Computed values

trigonal AgCd2LuSe4 (space group No. 156), temperature: 300, bands: hse06, carriers: electrons, doping: 19 / derived from HSE06 and from r²SCAN's bands fitted to HSE06's (with spin-orbit coupling) / theoretical band gap in the presence of spin-orbit coupling: 1.62 eV
hexagonal KRbSe2 (space group No. 189), gap: HSE06, wavelength: 480, thickness: 500 / HSE06, changed by as much as spin-orbit coupling changes PBE's / theoretical band gap in the presence of spin-orbit coupling: 1.73 eV
defect chalcopyrite zinc thiogallate (space group No. 82), temperature: 300, bands: hse06, carriers: holes, doping: 19 / derived from HSE06 and from r²SCAN's bands fitted to HSE06's (with spin-orbit coupling) / theoretical band gap in the presence of spin-orbit coupling: 3.47 eV
tetragonal CsPbSc (space group No. 129), temperature: 300, carriers: electrons, doping: 19 / derived from HSE06 and from r²SCAN's bands with HSE06's correction to the gap (with spin-orbit coupling) / theoretical band gap in the presence of spin-orbit coupling: 1.01 eV
tetragonal AlI4In (space group No. 88), temperature: 300, bands: hse06, carriers: holes, doping: 19 / derived from HSE06 and from r²SCAN's bands fitted to HSE06's (with spin-orbit coupling) / theoretical band gap in the presence of spin-orbit coupling: 2.96 eV
Sr2Ca2SbBr5 (space group Immm), gap: HSE06, wavelength: 589, thickness: 500 / HSE06 (with r²SCAN's spin-orbit coupling added) / theoretical band gap in the presence of spin-orbit coupling: 2.04 eV / theoretical lowest direct gap minus fundamental gap (SOC included): 0.00 eV
spinel magnesium orthogermanate, temperature: 300, bands: hse06, carriers: electrons, doping: 19 / derived from HSE06 and from r²SCAN's bands fitted to HSE06's (with spin-orbit coupling) / theoretical band gap in the presence of spin-orbit coupling: 5.24 eV [experimental value: Mg2GeO4 (spinel, Fd-3m): optical gap 5.1 eV (film, spectroscopic ellipsometry)]
trigonal Be2MgN2 (space group No. 164), temperature: 300, carriers: holes, doping: 19 / r²SCAN's bands with HSE06's correction to the gap (with spin-orbit coupling) / theoretical band gap in the presence of spin-orbit coupling: 5.41 eV